Calculated properties

Crystal  Symmetry  Method  Remark  Result
amorphous Si52Al35B13 oxide  -  r2SCAN+rVV10  a learned potential made the glass  dens. 2.362 g/cm3; elastic modulus 75.648 GPa; average coordination number of the cations 3.968; mean bond length 1.654 Å; formation energy E_f -2.952 eV/atom
amorphous Al0.71B0.2Si0.09Ox  -  r2SCAN+rVV10  a learned potential made the glass  dens. 2.862 g/cm3; elastic modulus 125.086 GPa; average coordination number of the cations 4.236; mean bond length 1.729 Å; formation energy E_f -3.045 eV/atom
InNbW3Se8  P6_3/mmc, hexagonal  r²SCAN  -  crystallographic density D_x 7.04 g/cm3; energy relative to the most stable decomposition products 39 meV/atom; atomization energy per atom 4.73 eV/atom
amorphous Zr56Ti19Ta15Al10 oxide  -  r2SCAN+rVV10  a learned potential made the glass  dens. 5.368 g/cm3; elastic modulus 119.688 GPa; average coordination number of the cations 5.912; mean bond length 2.047 Å; formation energy E_f -3.439 eV/atom
Mn3CoSi4  R3, rhombohedral  GGA-PBEsol  -  crystallographic density D_x 6.36 g/cm3; energy relative to the most stable decomposition products 18 meV/atom; DOS(E_F) 0.68 per eV per atom
amorphous Ge–Si–S (17 at.% Ge, 33 at.% Si and 50 at.% S)  -  r2SCAN+rVV10  a learned potential made the glass  mass density ρ_m 2.42 g/cm3
PbPdO2  I4/mmm, tetragonal  r²SCAN  -  crystallographic density D_x 8.10 g/cm3; energy relative to the most stable decomposition products 40 meV/atom; atomization energy per atom 4.04 eV/atom
amorphous In–Se (14 at.% In and 86 at.% Se)  -  r2SCAN+rVV10  a learned potential made the glass  dens. 4.659 g/cm3; elastic modulus 17.555 GPa; mean number of nearest neighbours 2.547; mean bond length 2.517 Å; formation energy E_f -0.121 eV/atom
Mg3Ta2N4  R-3m, rhombohedral  r²SCAN  -  crystallographic density D_x 7.85 g/cm3; energy relative to the most stable decomposition products 85 meV/atom; atomization energy per atom 5.59 eV/atom; DOS(E_F) 0.40 per eV per atom
Pd3Cd2  I4/mmm  r²SCAN  -  crystallographic density D_x 10.95 g/cm3; average distance from each atom to its closest neighbor 2.784 Å; lattice constant a 3.042 Å; lattice parameter c 17.84 Å; ⟨d⟩ from the Cd site to its 8 NNs 2.799 Å
Na4Y2ScInTe8  C2/m  r²SCAN  -  crystallographic density D_x 4.888 g/cm3; average distance from each atom to its closest neighbor 3.067 Å; lattice constant a 15.09 Å; unit-cell parameter b 8.709 Å; lattice parameter c 9.028 Å; angle between the a and c axes of the conventional cell 123.9 deg
amorphous Ge–Si–As–Se–S (16 at.% Ge, 9 at.% Si, 22 at.% As, 32.9 at.% Se and 20.1 at.% S)  -  a learned potential  -  dens. 3.581 g/cm3; atomic number density 34.208 atoms/nm³; mean number of nearest neighbours per atom 2.721